Simulation summary

r2SCAN+rVV10 predicts that C12H12ClCuN5O6 (P-1) has an energy above hull (E_hull) of 429 meV/atom, a cohesive energy of 4.69 eV atom⁻¹ and a crystallographic density D_x of 1.95 g cm⁻³.